Calculated properties

HSE06 gives RhPCl₂ (space group P3m1, #156) a calculated bandgap energy of 2.89 eV.

r²SCAN+rVV10 gives AuAsSe (space group Cm, #8) a density of states at the Fermi energy including spin-orbit interaction of 0.16 per eV per atom.

r²SCAN+rVV10 gives a-Si₂₇.₃Al₇.₆B₇.₁O₂₀.₉N₃₇.₁ (remark: a learned potential made the glass) a mass density of 2.865 g/cm3, an E-modulus of 193.471 GPa, a mean cationic coordination number ⟨CN⟩ of 3.892, a bond length averaged over all bonds of 1.704 Å and a formation energy relative to the pure elements of -1.682 eV/atom.

r2SCAN predicts that ScMg9N2 (space group R3m) has an elastic shear modulus of 35 GPa and an E-modulus of 87 GPa.

r2SCAN gives InPt₃Y₂Si₄ (space group P4̄m2, #115) an interband imaginary permittivity ε″ at 3 eV of 15 and an interband imaginary permittivity ε″ at 5 eV of 8.6.

r2SCAN gives AlGa₂Y₅ (space group I4/mcm, #140) an elastic shear modulus of 38.5 GPa, an E-modulus of 95.4 GPa, a Poisson ratio (ν) of 0.24, a ρ of 4.80 g/cm3, a modulus of hydrostatic compression of 60.5 GPa and an AU of 0.46.

r²SCAN+rVV10 gives In5Bi2 (space group C2/m) a reflectivity (450 nm) of 77 %, a reflectivity (550 nm) of 77 %, a reflectivity (633 nm) of 75 % and a reflectivity (650 nm) of 75 %.

r²SCAN+rVV10 predicts that Np₂CrK₂Se₆ (space group C2/m, #12) has a heat of formation of -1.47 eV/atom.

PBEsol predicts that AlSr₃O (space group Pm3̄m, #221) has a length of lattice vector a of 5.110 Å, a ρ of 3.806 g/cm3, a nearest-neighbor distance averaged over all atoms of 2.767 Å and an average distance between Al and its 12 nearest neighbours of 3.613 Å.

PET-OMat-S (machine-learned potential) predicts that Ni3AlTe4 (space group I-42m) has a modulus of rigidity (Hill average) of 10.48 GPa, a polycrystalline Young's modulus (Hill) of 29.78 GPa, an elastic constant C11 of 71.70 GPa, an elastic constant C12 of 60.46 GPa, an elastic constant C13 of 57.23 GPa and an elastic constant C33 of 72.76 GPa.

r2SCAN gives MnZrGe (space group Pnma, #62) a ρλ product along the least favorable axis of 90.3 ×10⁻¹⁶ Ω m².

r2SCAN predicts that GaNi₃V₂ (space group Cmmm, #65) has a total magnetic moment per atom of 0.72 Bohr magnetons per atom.